| Formula | Symmetry | Theory | Result |
|---|---|---|---|
| Na2In2SiS6 | Cc | LDA | unit cell volume 1032 Å³; number of atoms in the cell 44 |
| tetragonal Ti$_{3}$VReCoO | I4$_{1}$md | r²SCAN | unit cell volume 729.7 Å³; number of atoms in the cell 56 |
| trigonal BaGaGeH | P3m1 | r2SCAN+rVV10 | unit cell volume (4 atoms) 83.68 Å³ |
| orthorhombic Pb$_{3}$ZnSTe$_{3}$ | Amm2 | r²SCAN | unit cell volume (Z = 2) 520.4 Å³; volume per atom 32.52 Å³ |
| Ni3SnBiS2 | R-3m | r²SCAN | unit cell volume (hexagonal axes) 358.9 Å³; number of atoms in the cell 21 |
| chalcopyrite AgGaTe$_{2}$ | - | GGA-PBEsol | unit cell volume (16 atoms) 477.1 Å³; volume per atom 29.82 Å³ |
| Pd7Ga3 | C2/m | r²SCAN | unit cell volume (Z = 2) 293.0 Å³ |
| TlI | Cmcm | GGA-PBEsol | unit cell volume 295.6 Å³; number of formula units Z 4 |